Computed values

orthorhombic CdSiAsN (space group #24)
functional: MS-B86bl
remark: doubtful: it includes the strain energy of another functional's geometry
energy of mixing from CdSiAs2 and CdSiN2 in the I-42d structure: 165.5 meV/atom